Computed values

compound	symmetry	case	method	remark	result
Zn₀.₆₅In₀.₃₅O₁.₁₇₅ glass	-	-	r2SCAN+rVV10	a learned potential made the glass	harmonic heat capacity (500 K) 0.491 J/(g K); harmonic heat capacity (600 K) 0.504 J/(g K)
Y7Ga16Sb	Cm	(111) surface	DFT-r2SCAN	-	surface energy 0.85 J/m2